Computed values

CuPd$_{14}$Ni in Amm2, No. 38 was studied in r2SCAN + SOC, where its magnetic polarization J (spin only) equals 0.30 T.
Within DFT (r2SCAN), K₃GdGe₃O₁₀H₂ in Pnma, #62 is found to have a K 3p PDOS per atom integrated over occupied states of 6.0, a barycentre of the filled part of the K 3p band referenced to the valence band edge E$_v$ of -11.55 eV, a Gd 5d PDOS per atom integrated over occupied states of 1.2, a barycentre of the filled part of the Gd 5d band referenced to the valence band edge E$_v$ of -2.11 eV, a Gd 4f PDOS per atom integrated over occupied states of 7.1 and a barycentre of the filled part of the Gd 4f band referenced to the valence band edge E$_v$ of -1.50 eV.
Within DFT (r2SCAN), Ir$_4$Mg$_3$Ge$_4$ in Immm, No. 71 is found to have an average imaginary part of the interband relative permittivity (800–2500 nm) of 30.
a Co$_2$Si(001) (Pnma)/C(110) (Fd$\bar{3}$m) junction, lattice match 3 was studied in r2SCAN+rVV10, where its shortest distance across the interface equals 1.99 angstrom.
Within DFT (r2SCAN), InHf$_3$C in Cmcm, No. 63 is found to have a volume per atom of 18.3 Å³/atom.
Within DFT-PBEsol, Zn$_3$MgSTe$_3$ in Amm2, No. 38 is found to have a directional harmonic mean hole mass ⟨1/m$_h$*⟩⁻¹ of 0.233 m0.
NaFr$_5$I$_6$ in C2/m, No. 12 was studied in r2SCAN+rVV10, where its heat of formation equals -1.62 eV/atom.
GaPd$_7$Ge$_2$ in I4/mmm, No. 139 was studied in DFT (r2SCAN), where its absolute value of eQV_zz/h at the germanium nucleus equals 4.24 MHz and its Ge NQR frequency ν$_{NQR}$ (highest line) equals 0.707 MHz.
Within DFT (r2SCAN), AuCuRhSc in Pmmm, No. 47 is found to have a main component V$_{zz}$ of the EFG tensor at Cu of -2.71 ×10²¹ V/m², an EFG asymmetry parameter η at the Cu site of 0.43, an absolute value of eQV_zz/h at the copper nucleus of 14.4 MHz and a Cu NQR frequency ν$_{NQR}$ (highest line) of 7.42 MHz.
Within r2SCAN+rVV10, a MgPdF$_6$(0001) (R$\bar{3}$)/Ca$_3$BN$_3$(110) (P4/mmm) junction is found to have a work per unit area to separate the interface into two free surfaces of 2.64 J/m^2 and a shortest distance across the interface of 1.61 angstrom.
Sr2FeAs2O6 in C2/m was studied in r2SCAN+U, where its hydrostatic pressure coefficient of the energy gap equals -33.6 meV/GPa, its calculated ∂E$_g$/∂(ln V) equals 1.96 eV, its calculated direct band gap deformation potential ∂E$_g$,dir/∂ln V equals 2.02 eV, its d ln M/d ln V equals 0.00 and its incompressibility K equals 58.4 GPa.
Within DFT (r2SCAN), Al$_6$Ni$_2$Y$_3$ in Im$\bar{3}$m, No. 229 is found to have a volume per atom of 18.2 Å³/atom.
Within Meep, on r2SCAN with the gap of HSE06, zinc-blende GaN in F-43m is found to have an extinction ratio of the wire-grid polarizer at 365 nm of 1.7 dB and a TM transmittance of the wire grid at 365 nm of 93 %.
Within r2SCAN+rVV10, a TiSb$_2$(110) (I4/mcm)/MgMoN$_2$(10$\bar{1}$4) (P6$_3$/mmc) junction is found to have a shortest distance across the interface of 1.96 angstrom and an interfacial dipole shift of 0.86 eV.
BaSO$_4$ in Cmcm, No. 63 was studied in DFT (r2SCAN), where its hole effective mass along [100] equals 5.4 m0, its hole eff. mass (b direction) equals 7.4 m0 and its effective mass of holes in the c direction equals 11 m0.
Within DFT (r2SCAN), AlPt$_6$La$_2$Ge in C2/m, No. 12 is found to have a minimum platinum–germanium bond distance d$_{min}$ of 2.46 angstrom, a minimum platinum–aluminum bond distance d$_{min}$ of 2.51 angstrom and a minimum lanthanum–platinum bond distance d$_{min}$ of 3.13 angstrom.
Within r2SCAN+U, FeMnF$_6$ in P2/c, No. 13 is found to have a theoretical density of 3.71 g/cm3 and an E$_{hull}$ (compound itself excluded from the hull) of 23 meV/atom.
Within hybrid DFT (HSE06), MnSrBaTeO$_6$ in F$\bar{4}$3m, No. 216 (remark: not the ground state) is found to have a theoretical density of 6.210 g/cm3, an avg. NN distance r$_{NN}$ of 2.134 angstrom, a length of lattice vector a of 8.136 angstrom, an average distance between Ba and its 12 nearest neighbours of 2.879 angstrom and an average distance between Sr and its 12 nearest neighbours of 2.879 angstrom.
Within DFT (r2SCAN), Cu$_4$PdLa in F$\bar{4}$3m, No. 216 is found to have an unscreened Drude plasma frequency ħω_p of 4.15 eV, a ħω of the lowest plasmon of 9.81 eV, a solar absorptance of an opaque sample of 41 %, a visible light transmittance of a 10 nm film of 26 % and an average imaginary part of the interband relative permittivity (800–2500 nm) of 37.
Within r2SCAN with HSE06 band edges, a dysprosium vacancy in half-Heusler BiNiDy (remark: further charges may be stable; 4f levels left out) is found to have a charge-state transition level (2-/3-) referenced to the VBM of 0.11 eV and a charge-state transition level (2-/3-) under the CBM of 0.20 eV.
Within DFT-PBEsol, PdKCs$_2$Cl$_5$F in Cm, No. 8 (remark: without LO-TO splitting) is found to have a highest-frequency Γ mode without LO–TO splitting of 453 cm⁻¹.
a film of CdTe(110) (F$\bar{4}$3m) on HfS$_2$(0001) (P$\bar{3}$m1) was studied in r2SCAN+rVV10 with HSE06 band edges, where its valence band offset E$_v$(CdTe) − E$_v$(HfS$_2$) equals 1.29 eV and its conduction band offset E$_c$(CdTe) − E$_c$(HfS$_2$) equals 0.736 eV.
Within r2SCAN+rVV10, a MoS$_2$(0001) (R3m)/RbYS$_2$(0001) (R$\bar{3}$m) junction is found to have a work per unit area to separate the interface into two free surfaces of 0.290 J/m^2, a shortest distance across the interface of 3.47 angstrom and an interfacial dipole shift of 2.76 eV.
Nb$_4$Ca$_2$SrNaO$_{12}$ in Pm, No. 6 was studied in DFT (r2SCAN), where its reflectivity difference ΔR between polarisations at λ = 633 nm equals 34 points, its mean interband contribution to Im ε between 800 and 2500 nm equals 1.3, its ⟨σ$_{abs}$⟩/V over the 700–1350 nm band for a small sphere in H₂O equals 44.1 μm² per μm³ and its ⟨σ$_{abs}$⟩/V over the 400–700 nm band for a small sphere in H₂O equals 4.9 μm² per μm³.